DFT results

NaCd2MoF8 (Cmmm, No. 65) was studied in r2SCAN+U, where its E_hull equals 28 meV/atom and its calculated density equals 4.67 g/cm3.
Within r2SCAN meta-GGA, K2HgF6 (P-3m1, No. 164) is found to have a ΔEf of -2.00 eV atom⁻¹.
Within HSE06 with spin–orbit coupling, electrons in L12 ZrPt3 (Pm-3m, No. 221) is found to have a Seebeck coefficient at room temperature and a carrier concentration of 1e+18 cm⁻³ of -7 μV/K, a Seebeck coefficient at room temperature and a carrier concentration of 1e+19 cm⁻³ of -8 μV/K, a Seebeck coefficient at room temperature and a carrier concentration of 1e+20 cm⁻³ of -6 μV/K and a Seebeck coefficient at room temperature and a carrier concentration of 1e+21 cm⁻³ of -11 μV/K.
NpB12 (Fm-3m, No. 225) was studied in r2SCAN meta-GGA, where its total magnetic moment per atom equals 0.28 μ_B/atom.
Measurements on SmAlO3 (Pnma) find a density of 7.18 g/cm³ (perovskite). Within r2SCAN meta-GGA, orthorhombic SmAlO3 (remark: 4f levels left out) is found to have an E_hull of 0.0 meV/atom and a calculated density of 7.17 g/cm3.
Within r2SCAN meta-GGA, TaPd2Cu (Pmmn, No. 59) is found to have a ρ × λ (worst axis) of 20.5 ×10⁻¹⁶ Ω m².
KBaAs (P63/mmc) was studied in r2SCAN+rVV10, where its magnitude of the Ba quadrupole coupling constant equals 22.6 MHz, its highest nuclear quadrupole resonance frequency of barium equals 11.3 MHz, its principal component of the electric field gradient at the arsenic site equals -0.53 ×10²¹ V/m², its As quadrupolar asymmetry parameter ηQ equals 0.00, its magnitude of the As quadrupole coupling constant equals 4.01 MHz and its highest nuclear quadrupole resonance frequency of arsenic equals 2.01 MHz.
Within r2SCAN meta-GGA, In3AlP2 (Ibam, No. 72) (remark: without LO-TO splitting) is found to have a highest phonon wavenumber at q = 0 (without LO–TO splitting) of 422 cm⁻¹.
Within r2SCAN meta-GGA, TaCuSi (Pnma, No. 62) is found to have an occupation n_5d per Ta atom of 4.3, a centre of gravity of the occupied Ta 5d states with respect to the Fermi energy of -2.99 eV, an occupation n_3d per Cu atom of 9.6, a centre of gravity of the occupied Cu 3d states with respect to the Fermi energy of -4.46 eV, an occupation n_3p per Si atom of 3.2 and a centre of gravity of the occupied Si 3p states with respect to the Fermi energy of -4.55 eV.
Within r2SCAN meta-GGA, Tl2BaCr2O8 (R-3m) is found to have a principal component of the electric field gradient at the chromium site of 0.49 ×10²¹ V/m², a Cr quadrupolar asymmetry parameter ηQ of 0.00, a magnitude of the Cr quadrupole coupling constant of 1.78 MHz and a highest nuclear quadrupole resonance frequency of chromium of 0.891 MHz.
Hf2ZrN (Cmmm, No. 65) was studied in HISS, where its mean atomic volume equals 17.6 Å^3/atom.
Ag2ICl (P4/mmm) was studied in r2SCAN meta-GGA (remark: doubtful: the cell and its end members may not have kept one structure), where its mixing energy relative to AgCl and AgI in the Fm-3m structure equals 23.79 meV/atom.